Simulation summary

According to LDA, stishovite (silicon dioxide) has a unit-cell volume (Z = 2) of 45.98 Å³ and a volume per atom of 7.664 Å³.
At the r²SCAN level, BeAl2GeN4 (No. 121) shows a unit-cell volume (16 atoms) of 157.8 Å³.
At the PBEsol level, wurtzite SnC (P63mc) shows a unit-cell volume (4 atoms) of 63.63 Å³.
At the PBEsol level, NdScOS2 (P4/nmm) shows a unit-cell volume (Z = 2) of 182.2 Å³.
At the r2SCANh level, Li2HfTiRhIrGeSi (No. 160) shows a unit-cell volume (hexagonal axes) of 335.0 Å³ and a number of atoms in the cell of 24.
At the vdW-DF-cx level, BaLa2Cu (No. 166) shows a unit-cell volume (hexagonal axes, Z = 3) of 407.8 Å³.
According to PBE, Sr3Hf3Al2C2 (No. 115) has a unit-cell volume (10 atoms) of 228.5 Å³.
At the PBEsol level, SrFeRhP2 (No. 119) shows a unit-cell volume of 169.9 Å³ and a number of atoms in the cell of 10.
According to r²SCAN, Mg4SnB2 (No. 160) has a unit-cell volume (hexagonal axes) of 2799 Å³, a number of formula units Z of 24 and a volume per atom of 16.66 Å³.
According to r2SCAN+rVV10, Na3BiTe3 (No. 198) has a unit-cell volume (28 atoms) of 849.8 Å³ and a volume per atom of 30.35 Å³.
At the PBE level, CeB8 (No. 166) shows a unit-cell volume (hexagonal axes) of 221.4 Å³, a number of formula units Z of 3 and a volume per atom of 8.200 Å³.
At the r2SCAN0 level, CaCuP2O7 (No. 14) shows a unit-cell volume of 513.0 Å³, a number of atoms in the cell of 44 and a volume per atom of 11.66 Å³.
According to r²SCAN, Ge(SeO3)2 (No. 205) has a unit-cell volume (36 atoms) of 474.5 Å³ and a volume per atom of 13.18 Å³.
At the r²SCAN level, IrBi2 (No. 12) shows a unit-cell volume of 776.1 Å³, a number of formula units Z of 10 and a volume per atom of 25.87 Å³.
At the r²SCAN level, HgMo6S8 (No. 148) shows a unit-cell volume (hexagonal axes) of 841.1 Å³ and a number of formula units Z of 3.
According to r²SCAN, Ta2V3Si3 (No. 108) has a unit-cell volume (Z = 4) of 451.5 Å³.
At the r²SCAN level, Ga3AsSb2 (No. 156) shows a unit-cell volume of 161.0 Å³, a number of atoms in the cell of 6 and a volume per atom of 26.84 Å³.
At the PBEsol level, TaSbNbVO10 (Pm) shows a unit-cell volume of 215.7 Å³ and a number of atoms in the cell of 14.
At the r²SCAN level, LiZrPd6 (No. 123) shows a unit-cell volume of 122.2 Å³ and a number of formula units Z of 1.
According to PBEsol, VRuRhZn (No. 216) has a unit-cell volume (Z = 4) of 208.9 Å³.
According to MACE-MPA-0 (machine-learned potential), NiCo6Ag (No. 123) has a unit-cell volume (8 atoms) of 94.70 Å³.
According to MACE-MPA-0 (machine-learned potential), BaSrCrBiSe6 (No. 216) has a unit-cell volume (40 atoms) of 1173 Å³.
At the PBE level, LaAuGe (No. 194) shows a unit-cell volume of 145.6 Å³ and a number of formula units Z of 2.
According to PBE, defect antifluorite Li6CoO4 has a unit-cell volume of 200.1 Å³ and a number of atoms in the cell of 22.
According to r²SCAN, MnIrCoGe (No. 216) has a unit-cell volume (16 atoms) of 207.9 Å³.
At the PBEsol level, CuGa3P2Te2 (No. 115) shows a unit-cell volume (Z = 1) of 185.9 Å³ and a volume per atom of 23.24 Å³.
At the r2SCAN+rVV10 level, CdZn4Te5 (No. 156) shows a unit-cell volume of 587.2 Å³, a number of formula units Z of 2 and a volume per atom of 29.36 Å³.
According to r²SCAN, K2NaBi (No. 216) has a unit-cell volume (Z = 4) of 558.0 Å³ and a volume per atom of 34.88 Å³.
At the r²SCAN level, molybdenum monocarbide (No. 216) shows a unit-cell volume (8 atoms) of 102.2 Å³.
According to r²SCAN, cubic perovskite lead titanium oxide has a unit-cell volume (5 atoms) of 61.15 Å³.
According to PBEsol, Sr2ZnO3 (No. 71) has a unit-cell volume of 176.8 Å³ and a number of atoms in the cell of 12.
According to r²SCAN, Ga5Hf6N10 (P3m1) has a unit-cell volume of 253.1 Å³ and a number of atoms in the cell of 21.